Computed values

tetragonal Ga3AgBa2Ge4 (#115) by r2SCAN => number of 5p electrons per barium atom in filled states 5.9, E_F-referenced center of mass of the occupied Ba 5p partial DOS -13.92 eV, number of 4d electrons per silver atom in filled states 9.8, E_F-referenced center of mass of the occupied Ag 4d partial DOS -5.02 eV, number of 4s electrons per gallium atom in filled states 1.2, E_F-referenced center of mass of the occupied Ga 4s partial DOS -6.77 eV
triclinic WTa (#2) by r2SCAN => number of 5d electrons per tantalum atom in filled states 4.0, E_F-referenced center of mass of the occupied Ta 5d partial DOS -2.07 eV, number of 5d electrons per tungsten atom in filled states 5.0, E_F-referenced center of mass of the occupied W 5d partial DOS -2.34 eV
RhIr (C2/m) by r2SCAN => number of 4d electrons per rhodium atom in filled states 8.1, E_F-referenced center of mass of the occupied Rh 4d partial DOS -3.26 eV, number of 5d electrons per iridium atom in filled states 7.8, E_F-referenced center of mass of the occupied Ir 5d partial DOS -3.83 eV
RhIrGaAl (P4mm) by r2SCAN => number of 4d electrons per rhodium atom in filled states 8.5, E_F-referenced center of mass of the occupied Rh 4d partial DOS -3.53 eV, number of 5d electrons per iridium atom in filled states 8.1, E_F-referenced center of mass of the occupied Ir 5d partial DOS -3.92 eV, number of 4s electrons per gallium atom in filled states 1.0, E_F-referenced center of mass of the occupied Ga 4s partial DOS -8.81 eV